First-principles data

## CdHg$_2$STe$_2$ in I-4m2
vdW-DF2 results
unit cell volume: 415.6 Å³
number of atoms in the cell: 12

## ordered Ba$_{0.5}$Sr$_{0.5}$Te in R3m
DFT (PBEsol) results
unit cell volume (hexagonal axes): 467.0 Å³
number of atoms in the cell: 12